Simulation summary

monoclinic BaPd(SO4)2 [C2/m], oxygen vacancy, 8j site at (0.0, 0.26, 0.31) by r2SCAN with HSE06 band edges (remark: further charges may be stable) → luminescence band width at 300 K for capture of a hole by the defect with charge -1 0.65 eV
SrSn2Cl6·5H2O [C2/c], In on Sn's site by r2SCAN+rVV10 with HSE06 band edges → luminescence band width at 300 K for capture of an electron by the defect with charge 0 0.69 eV
monoclinic lithium hafnate [C2/c], magnesium substitutional on lithium, 4e site (0, 0.24, 0.25) by r2SCAN with HSE06 band edges (remark: further charges may be stable) → luminescence band width at 300 K for capture of a hole by the defect with charge 0 0.75 eV
orthorhombic ZnSn2O5 [Cmcm], lithium substitutional on zinc by r2SCAN with HSE06 band edges → luminescence band width at 300 K for capture of an electron by the defect with charge 0 0.57 eV
rhombohedral NaBa3TaO6 [R-3c], tantalum-on-sodium antisite defect by r2SCAN with HSE06 band edges (remark: further charges may be stable) → luminescence band width at 300 K for capture of a hole by the defect with charge +3 0.63 eV
2H-WS2 [P63/mmc], Ge on S's site by HSE06 → luminescence band width at 300 K for capture of a hole by the defect with charge -2 0.21 eV
orthorhombic Ca2ZrO4 [Pbam], fluorine substitutional on oxygen, Wyckoff site 4h, x = 0.14, y = 0.81, z = 0.5 by r2SCAN with HSE06 band edges (remark: further charges may be stable) → luminescence band width at 300 K for capture of a hole by the defect with charge 0 0.66 eV
cubic strontium yttrium oxide [Fd-3m], oxygen self-interstitial by r2SCAN with HSE06 band edges → luminescence band width at 300 K for capture of an electron by the defect with charge -1 0.78 eV
triclinic Ca2(Se2O5)(SeO3) [P-1], sodium substitutional on calcium, 2i position, fractional coordinates 0.21, 0.34, 0.04 by r2SCAN with HSE06 band edges → luminescence band width at 300 K for capture of an electron by the defect with charge 0 0.71 eV
corundum-type Mg4Ta2O9, oxygen vacancy, Wyck. 6f, x/a = 0.29, y/b = 0, z/c = 0.25 by DD-RSH-CAM (remark: further charges may be stable) → luminescence band width at 300 K for capture of a hole by the defect with charge +1 0.79 eV
tetragonal RbNaS [P4/nmm], sodium-on-rubidium antisite defect by r2SCAN+rVV10 with HSE06 band edges → luminescence band width at 300 K for capture of an electron by the defect with charge +1 0.41 eV
beta-beryllium oxide, gallium substitutional on beryllium by r2SCAN with HSE06 band edges → luminescence band width at 300 K for capture of a hole by the defect with charge -1 0.99 eV
orthorhombic Mg3MoN4 [Pmn2_1], dysprosium substitutional on magnesium, 2a position with (x, y, z) = (0, 0.16, 0) by r2SCAN with HSE06 band edges (remark: further charges may be stable) → luminescence band width at 300 K for capture of a hole by the defect with charge 0 0.58 eV
triclinic BiZn2VO6 [P-1], vanadium-on-zinc antisite defect, 2i position, fractional coordinates 0.28, 0.39, 0.67 by r2SCAN with HSE06 band edges → luminescence band width at 300 K for capture of an electron by the defect with charge +3 0.59 eV
orthorhombic strontium thioaluminate [Fddd], sulfur vacancy, Wyckoff site 32h, x = 0.0, y = 0.25, z = 0.67 by r2SCAN with HSE06 band edges (remark: further charges may be stable) → luminescence band width at 300 K for capture of an electron by the defect with charge +2 0.67 eV
Ba3S4I2 [C2/c], Se on I's site by r2SCAN+rVV10 with HSE06 band edges → luminescence band width at 300 K for capture of an electron by the defect with charge 0 0.41 eV